Computed values

compound; symmetry; theory; remark; result
InGaAlSb3; P3m1; MACE-MPA-0 (machine-learned potential); -; unit-cell volume (Z = 1) 190.9 Å³
Mo2Ca2NO5; P4/mmm; MACE-MPA-0 (machine-learned potential); -; "unit cell volume 129.2 Å³; number of atoms in the cell 10"
RhNaS2; P-3m1; HSE; -; "cell volume V 70.76 Å³; number of atoms in the cell 4"
GaTi2C; R3m; HSE; -; "unit cell volume (hexagonal axes) 162.2 Å³; number of atoms in the cell 12"
OsSnS; Pmn2_1; r²SCAN; -; "unit cell volume 109.5 Å³; number of formula units Z 2"
Ni2Al; I4/mmm; GGA-PBEsol; -; unit cell volume (6 atoms) 67.35 Å³
HfMn2GeN4; Cm; GGA-PBEsol; not the ground state; "cell volume 231.7 Å³; number of formula units Z 2"
Cs2Sb3; Fmmm; HSEsol; -; cell volume V (Z = 8) 1895 Å³